DFT results

- cubic Fr2NpBr6 (francium neptunium bromide) in Fm-3m: r2SCAN+U net magnetization 0.00 μB per atom
- tetragonal K2NiCl4 (potassium nickel chloride) in I4/mmm: DFT (r2SCAN) net magnetization 0.29 μB per atom
- orthorhombic Pr-Au-In compound Pr2Au3In5 in Cmc2_1: DFT (r2SCAN) (remark: 4f moments left out) net magnetization 0.00 μB per atom
- triclinic Mg4Fe7In(SO4)8F8 in P-1: r2SCAN+U (remark: the magnetic order is undecided) net magnetization 0.08 μB per atom